Simulation summary

Q: What does PET-MAD-S 1.6 (machine-learned potential) give for LaScSe₂ (R3̄m, No. 166)?
A: The cell volume V (hexagonal axes) is 291.3 Å³, the number of atoms in the cell is 12 and the volume per atom is 24.28 Å³.